Simulation summary

* NbRh (10-1) surface in P2/m, No. 10, outermost layer a half-occupied layer of Rh, subsurface Nb: r²SCAN WF 4.34 eV
* ZrNi4In (100) surface in F-43m, No. 216, outermost layer a half-occupied layer of Zr, subsurface 2 Ni: r²SCAN WF 3.79 eV